Calculated properties

crystal	space group	case	theory	remark	result
Hf3Mn2Rh	P4/mmm	-	DFT-r2SCAN	-	magnetic moment per atom 0.11 μ_B/atom
bilayer ruthenate Ca3Ru2O7	-	for T = 600 K	DFT-r2SCAN	-	cubic anharmonic force as a percentage of the harmonic force at classical thermal displacements 24; four-phonon share of heat-carrying phonon scattering in per cent 13; Wigner coherence term as a percentage of total κ_L 26
CaZn2O3	Immm	-	SevenNet-0 (machine-learned potential)	-	E_f -1.86 eV per atom
Ca2PdF6	Cmce	-	DFT-HSE06	-	high-frequency dielectric constant 2.38; optical index n 1.54; birefringence magnitude 0.041; electronic zero-frequency reflectivity R(0) 0.046; electronic dipole polarizability 9.12 Å³ per formula unit
SiSe	Cmc2_1	two-dimensional crystal, N = 2 layers	PET-OMAD-S+D3(BJ) (machine-learned potential)	doubtful	cleavage energy 0.54 J/m^2
ScB4	P4/mbm	-	r2SCAN+rVV10	-	calculated energy band gap 0.00 eV
C12H9FOS2	P21	-	r2SCAN+rVV10	-	C 2p PDOS per atom integrated over occupied states 2.8; centroid of the occupied C 2p PDOS (E_VBM = 0) -5.18 eV; H 1s PDOS per atom integrated over occupied states 0.7; centroid of the occupied H 1s PDOS (E_VBM = 0) -6.11 eV; O 2p PDOS per atom integrated over occupied states 4.6; centroid of the occupied O 2p PDOS (E_VBM = 0) -3.50 eV
As2Se3	C2/m	Se on the As site, 4i Wyckoff site with reduced coordinates (0.12, 0, 0.43)	r2SCAN+rVV10 with HSE06 band edges	-	ZPL (e⁻ capture at q = +1) 0.66 eV; reorganisation energy λ for electron capture by a centre of charge +1 0.52 eV; avg. phonon energy (e⁻ capture at q = +1) 12 meV; lower bound on the Huang–Rhys factor S for electron capture in charge state +1 44.6; configuration-coordinate crossing-point barrier for electron capture by the +1 charge state 0.01 eV
non-crystalline Si0.86Ca0.14O1.24N0.413	-	-	r2SCAN+rVV10	a learned potential made the glass; this method failed its lab check; its conductivities tend to be low	κ_AF at 100 K 0.419 W/(m·K); κ_AF at 150 K 0.606 W/(m·K); κ_AF at 200 K 0.739 W/(m·K); κ_AF at 250 K 0.836 W/(m·K); κ_AF at 400 K 1.01 W/(m·K); κ_AF at 500 K 1.07 W/(m·K)
Rb2Cu(H2P2O7)2·2H2O	P-1	-	DFT-r2SCAN	-	average Rb vibrational frequency ω_av 70 cm-1; average Cu vibrational frequency ω_av 195 cm-1; average H vibrational frequency ω_av 1620 cm-1; average P vibrational frequency ω_av 632 cm-1; average O vibrational frequency ω_av 489 cm-1
ZnTiO3	R-3c	-	DFT-r2SCAN	-	minimum Zn–O interatomic distance 1.93 Å; minimum Ti–O interatomic distance 1.96 Å
Ag3Au5	Cmmm	-	DFT-r2SCAN	-	density 15.61 g/cc; energy above the convex hull of competing phases 1 meV per atom; cohesive energy E_c 3.28 eV per atom; DOS(E_F) 0.25 per eV per atom
rhombohedral AgSbTe2	-	-	sX-LDA	-	mean density of states in a window of roughly ±0.2 eV centred on E_F 0.155 states/eV per atom; mean Fermi speed 5.349 10⁵ m/s
FrBiCl14	P1	-	r2SCAN+rVV10	-	mean atomic volume 33.9 Å3/atom
IOF3	P2_12_12_1	conduction electrons	r2SCAN + spin-orbit coupling	-	max. power factor/τ (T = 900 K) 15 ×10¹⁰ W/(m K² s)
NbPd2Se3	P2_1/m	-	r2SCAN+rVV10	-	Pd 4d PDOS per atom integrated over occupied states 9.1; mean energy of the filled palladium 4d states measured from the Fermi level -3.04 eV; Nb 4d PDOS per atom integrated over occupied states 4.1; mean energy of the filled niobium 4d states measured from the Fermi level -3.10 eV; Se 4p PDOS per atom integrated over occupied states 4.3; mean energy of the filled selenium 4p states measured from the Fermi level -3.50 eV
Ba3(PO4)2	R-3m	electrons	r2SCAN + spin-orbit coupling	-	absolute Seebeck coefficient S(T = 900 K) at doping level N = 1e+18 cm⁻³ -752 μV/K; absolute Seebeck coefficient S(T = 900 K) at doping level N = 1e+19 cm⁻³ -553 μV/K; absolute Seebeck coefficient S(T = 900 K) at doping level N = 1e+20 cm⁻³ -356 μV/K; absolute Seebeck coefficient S(T = 900 K) at doping level N = 1e+21 cm⁻³ -167 μV/K
Ca2PtSn2	C2/m	-	DFT-r2SCAN	-	minimum Pt–Sn interatomic distance 2.67 Å; minimum Ca–Pt interatomic distance 3.18 Å; minimum Ca–Sn interatomic distance 3.22 Å
Nd4Rh4Ge3	C2/c	-	DFT-r2SCAN	-	orbital-resolved DOS at E_F for Nd 5d (eV⁻¹ per Nd atom) 0.45; orbital-resolved DOS at E_F for Rh 4d (eV⁻¹ per Rh atom) 0.35; orbital-resolved DOS at E_F for Ge 4s (eV⁻¹ per Ge atom) 0.017; orbital-resolved DOS at E_F for Ge 4p (eV⁻¹ per Ge atom) 0.33
Zr3Mn2Cu	P4/mmm	-	DFT-r2SCAN	-	shear modulus μ 38.0 GPa; modulus of elasticity 100 GPa; Poisson's ratio ν 0.32; density 6.69 g/cc; B 91.6 GPa; universal elastic anisotropy index 1.3
ScPd5Zn2	I4/mmm	-	DFT-r2SCAN	-	imaginary part of the dielectric constant due to interband transitions at 0.5 eV 61; imaginary part of the dielectric constant due to interband transitions at 0.75 eV 54; imaginary part of the dielectric constant due to interband transitions at 1 eV 37; imaginary part of the dielectric constant due to interband transitions at 1.25 eV 19; imaginary part of the dielectric constant due to interband transitions at 1.5 eV 20; imaginary part of the dielectric constant due to interband transitions at 2 eV 21
AuAg2Sn	I-4m2	-	PET-OMat-S (machine-learned potential)	-	lowest zone-centre optic mode frequency (negative when imaginary) 68.90 cm-1
Ba5Ag2Au	C2/c	-	DFT-r2SCAN	-	orbital-resolved DOS at E_F for Ba 5d (eV⁻¹ per Ba atom) 1.02; orbital-resolved DOS at E_F for Ag 4d (eV⁻¹ per Ag atom) 0.022; orbital-resolved DOS at E_F for Au 5d (eV⁻¹ per Au atom) 0.033
NaWO3	Pm-3m	-	r2SCAN+U	-	bulk modulus 215 GPa
1T-PdTe2	-	uniaxial strain ε = -1.5% along [0001]	DFT-r2SCAN	without LO-TO splitting	maximum zone-center phonon frequency (no LO-TO splitting) 179 cm-1
RbCe2AgSe4	Cmcm	-	r2SCAN+rVV10	-	calculated smallest direct band-gap energy E_g,dir 0.75 eV
CuAu-I ordered In0.5Ga0.5As	-	defect pair of substitutional Te on the As site and substitutional Si on the In site, long-range-ordered alloy	DFT-HSE06	-	E_bind ((Si_In-Te_As)[2+] from Si_In[1+] + Te_As[1+], isolated defects minus complex) -0.44 eV
EuIn2	P6_3/mmc	-	DFT-r2SCAN	-	d ln μ/d ln V of the magnetic moment μ -0.02; B 42.8 GPa
Mn2Bi	P4/nmm	-	DFT-r2SCAN	not the ground state; doubtful: two programs disagree under PBEsol	E_f 0.06 eV per atom
AuAlS2	Cc	-	DFT-r2SCAN	-	m_e* 0.39 m_e
Y2MgIrO6	P2_1/c	-	r2SCAN shifted to the HSE06 gap	-	refractive index at 589 nm nearly normal to the ab plane 1.33; index of refraction along b at a wavelength of 589 nm 1.44; refractive index at 589 nm in a direction 7° from the a axis 1.75
ZrTa2Si2	P4/mbm	-	DFT-r2SCAN	-	calculated energy band gap 0.00 eV